{"formula": "CsSnTe2", "sg": "I4/mcm", "xc": "SevenNet-l3i5 (machine-learned potential)", "volume of the conventional unit cell [Å³]": 670.0, "number of formula units Z": 4}
{"formula": "YbBi2O4I", "sg": "P4/mmm", "xc": "DFT-r2SCAN", "cell volume (8 atoms) [Å³]": 145.9}
{"formula": "RbBiO2", "sg": "C2/c", "xc": "DFT-r2SCAN", "volume of the conventional unit cell [Å³]": 342.7, "number of atoms in the cell": 16}
{"formula": "Fr2RbBiH2F4", "sg": "I4/mmm", "xc": "DFT-PBEsol", "conventional cell volume (Z = 2) [Å³]": 468.4}
{"formula": "KTiO3", "sg": "C2/m", "xc": "vdW-DF-cx", "unit-cell volume [Å³]": 245.8, "number of formula units Z": 4}
{"formula": "ordered Sb2Se0.5S0.5", "sg": "P-3m1", "xc": "vdW-DF", "unit cell volume [Å³]": 375.8, "number of atoms in the cell": 12, "volume per atom [Å³]": 31.32}
{"formula": "Sr2CuO3", "sg": "Immm", "xc": "DFT-r2SCAN", "cell volume V (12 atoms) [Å³]": 173.6}
{"formula": "Rb2MgO2", "sg": "Ibam", "xc": "DFT-r2SCAN", "cell volume [Å³]": 379.0, "number of atoms in the cell": 20}
{"formula": "RhIr2", "sg": "I4/mmm", "xc": "r2SCAN+rVV10", "volume of the conventional unit cell (6 atoms) [Å³]": 83.52}
{"formula": "K3SrF5", "sg": "Cmc21", "xc": "r2SCAN+rVV10", "volume of the unit cell (36 atoms) [Å³]": 602.6}
{"formula": "ZrMnGe", "sg": "P-62m", "xc": "PET-OMat-S (machine-learned potential)", "conventional cell volume [Å³]": 147.9, "number of formula units Z": 3, "volume per atom [Å³]": 16.44}
{"formula": "LiLu2Pt", "sg": "Fm-3m", "xc": "DFT-PBEsol", "unit cell volume [Å³]": 313.6, "number of formula units Z": 4}
{"formula": "clinoenstatite-type MgGeO3", "xc": "r2SCAN+U", "cell volume V [Å³]": 434.8, "number of formula units Z": 8}
{"formula": "Cr2Ni9Cu", "sg": "P4/mmm", "xc": "DFT-r2SCAN", "unit-cell volume [Å³]": 131.0, "number of formula units Z": 1, "volume per atom [Å³]": 10.92}
{"formula": "Pd", "xc": "EAM (force field)", "conventional cell volume (4 atoms) [Å³]": 58.88}
{"formula": "Zr6ON6", "sg": "P3m1", "xc": "DFT-r2SCAN", "unit cell volume (Z = 1) [Å³]": 157.3}
{"formula": "Ta8Co", "sg": "I4/mmm", "xc": "r2SCAN+rVV10", "unit-cell volume [Å³]": 305.1, "number of atoms in the cell": 18}
{"formula": "AgInSn", "sg": "Fmmm", "xc": "DFT-r2SCAN", "volume of the unit cell (24 atoms) [Å³]": 553.9}
{"formula": "RuAl", "sg": "Pmmn", "xc": "SOGGA", "cell volume [Å³]": 54.51, "number of formula units Z": 2}
{"formula": "CdCuO2", "sg": "I-42d", "xc": "SevenNet-0 (machine-learned potential)", "conventional cell volume (Z = 4) [Å³]": 226.6}
{"formula": "Sc2NCl2", "sg": "R-3m", "xc": "r2SCAN+rVV10", "volume of the conventional unit cell (hexagonal axes, 15 atoms) [Å³]": 255.5}
{"formula": "HfZrTiSe6", "sg": "Cm", "xc": "rVV10", "volume of the unit cell (Z = 2) [Å³]": 447.0}
{"formula": "Pt3ZnO6", "sg": "Cmmm", "xc": "SevenNet-0 (machine-learned potential)", "cell volume V [Å³]": 234.1, "number of atoms in the cell": 20}
{"formula": "MoPt2-type VNi2", "xc": "DFT-PBE", "volume of the conventional unit cell [Å³]": 68.46, "number of formula units Z": 2}
{"formula": "TaAs", "sg": "P63mc", "xc": "MACE-MPA-0 (machine-learned potential)", "volume of the unit cell (Z = 2) [Å³]": 75.00}
{"formula": "MgAlGaO4", "sg": "Cm", "xc": "DFT-r2SCAN", "volume of the unit cell [Å³]": 274.1, "number of atoms in the cell": 28, "volume per atom [Å³]": 9.789}
{"formula": "Hf3Mo2C2N3", "sg": "R3m", "xc": "DFT-PBEsol", "volume of the unit cell (hexagonal axes, Z = 3) [Å³]": 334.5}
{"formula": "La4(BH4)2(BO3)3(OH)", "sg": "C2", "xc": "DFT-HSE06", "cell volume (56 atoms) [Å³]": 633.4}
{"formula": "Dy15AsO24", "sg": "R3", "xc": "HSEsol", "cell volume (hexagonal axes) [Å³]": 1740, "number of formula units Z": 3}
{"formula": "Pb2SnTiO6", "sg": "P4mm", "xc": "MACE-MPA-0 (machine-learned potential)", "volume of the unit cell [Å³]": 138.2, "number of atoms in the cell": 10}
{"formula": "NiSiO3", "sg": "R-3", "xc": "DFT-HSE06", "unit-cell volume (hexagonal axes) [Å³]": 260.8, "number of atoms in the cell": 30}
{"formula": "Mg3HgS3Se", "sg": "Cm", "xc": "DFT-HSE06", "cell volume [Å³]": 389.6, "number of atoms in the cell": 16, "volume per atom [Å³]": 24.35}